| crystal | space group | method | Fröhlich scattering fraction for electrons in the impurity-free crystal at 600 K [%] | ratio of the maximum n-type power factor along the best axis to the worst-axis power factor at the same carrier concentration (AMSET, 600 K) | maximum n-type power factor along the best axis at 600 K (AMSET) [μW/(cm K²)] | σ (AMSET, ne = 10¹⁹ cm⁻³, T = 600 K) [S/cm] | AMSET carrier mobility at an n-type doping level of 10¹⁹ cm⁻³ and T = 600 K [cm²/(V s)] |
|---|---|---|---|---|---|---|---|
| chalcopyrite ZnGeP2 | I-42d | AMSET without the carriers' screening of phonons (r2SCAN's bands fitted to HSE06's, with spin-orbit coupling) | 91 | 1.2 | 79.6 | 151 | 94 |
| lanthanum copper antimonide La3Cu3Sb4 | I-43d, no. 220 | AMSET without the carriers' screening of phonons (r2SCAN's bands fitted to HSE06's, with spin-orbit coupling) | 98 | 1.0 | 38.5 | 364 | 225 |